DFT results

When VSi2I6 (space group #12) is calculated with r2SCAN+rVV10, the unit cell volume is 602.6 Å³ and the number of formula units Z is 2.